LaCuO2 [C2/m] by r2SCAN meta-GGA -> unit-cell volume (8 atoms) 144.6 Å³, volume per atom 18.08 Å³
Cs2CaCd2S4 [C2/m] by r2SCAN meta-GGA -> unit cell volume (Z = 2) 527.3 Å³, volume per atom 29.29 Å³
zavaritskite (BiOF) by r2SCAN meta-GGA -> unit cell volume (Z = 2) 87.00 Å³
SrYNaSe3 [Cmcm] by r2SCAN meta-GGA -> unit-cell volume (24 atoms) 643.2 Å³
Rb2InGe4As7 [Cm] by r²SCAN+rVV10 -> unit cell volume 773.1 Å³, number of atoms in the cell 28, volume per atom 27.61 Å³
W5MoN6 [P3m1] by BEEF-vdW -> unit cell volume 143.2 Å³, number of atoms in the cell 12
TiCl3 [P-1] by r²SCAN+rVV10 -> volume of the unit cell 410.1 Å³, number of atoms in the cell 16
InAsP2Se6 [P21] by HSE06 hybrid DFT -> conventional cell volume 574.9 Å³, number of atoms in the cell 20
ZrTeS [P21/m] by r²SCAN+rVV10 -> volume of the conventional unit cell (Z = 2) 169.3 Å³
MgHg(CO3)2 [R-3] by r2SCAN meta-GGA -> unit cell volume (hexagonal axes) 319.5 Å³, number of formula units Z 3
stage-2 LiC12 by r²SCAN+D3(BJ) -> unit cell volume 110.2 Å³, number of atoms in the cell 13, volume per atom 8.475 Å³
YPt3Ge [P4mm] by r²SCAN+SOC -> conventional cell volume 92.72 Å³, number of formula units Z 1, volume per atom 18.54 Å³